Computed values

r²SCAN+rVV10 predicts that BiHgOS (C2/m) has a net magnetic moment of 0.00 μB per formula unit.

r²SCAN gives Heusler SnTiPd2 (#225) a net magnetic moment of 0.00 μB per formula unit.

LDA gives WMnB4 (#11) a net magnetic moment of 0.00 μB per formula unit.

r²SCAN predicts that HfSc3H8 (#221) has a total spin moment of 0.00 μB per formula unit.

PBEsol gives Mn3Ge (#139) (remark: not the ground state) a magnetic moment of 4.66 μB per formula unit.

r²SCAN predicts that TiO (#221) has a net magnetic moment of 0.4 μB/formula unit.

r²SCAN+rVV10 predicts that VAgSe2 (#8) has a total spin moment of 2.01 μB/formula unit.

vdW-DF-cx predicts that FePdNi4 (F-43m) (remark: doubtful; another spin order may be lower) has a magnetic moment of 5.13 μB per formula unit.

r²SCAN+rVV10 predicts that In2K2Te3 (#42) has a net moment per formula unit of 0.00 μB.

r²SCANh predicts that inverse spinel SnZn2O4 (#74) has a total magnetic moment of 0.00 μB per formula unit.

PBE predicts that WCrN2 (#187) (remark: doubtful; another spin order may be lower) has a total moment μ_tot of 1.47 μB per formula unit.

PBEsol gives Cu5Cr (#8) a magnetic moment of 0.00 μB/formula unit.